## Heusler MnPd2Sn
GGA-PBEsol results
cell volume (Z = 4): 252.6 Å³